Calculated properties

## MgHgTe2 [P3m1]
r2SCAN+rVV10 results
bulk elastic modulus: 40 GPa

## HfTiCu2Sn4 [P4mm]
DFT-r2SCAN results
unscreened Drude plasma frequency ħω_p: 4.01 eV
lowest unscreened intraband plasma energy over electric-field directions: 3.30 eV
energy of the lowest plasmon mode: 14.81 eV
solar absorptance of an opaque sample: 42 %
visible light transmittance of a 10 nm film: 18 %
hyperbolic spectral bandwidth Δ(ħω): 0.00 eV